Simulation summary

Ti2Nb3Zn3 (Pmmm)
functional: r2SCAN
stiffness coefficient c44: 88.6 GPa
stiffness coefficient c55: 94.3 GPa
stiffness coefficient c66: 79.7 GPa

monoclinic Ti5TlSe8 (C2/m)
functional: r2SCAN
R at λ = 450 nm: 32 %
R at λ = 550 nm: 30 %
R at λ = 633 nm: 33 %
R at λ = 650 nm: 32 %

monoclinic PtY2Se5 (P21/m)
functional: r2SCAN+rVV10
atomic volume: 22.8 Å^3/atom

tetragonal ordered Zr3In0.5Al0.5 (P4/mmm)
functional: r2SCAN
lattice constant a: 4.421 Å
unit cell dimension c: 8.844 Å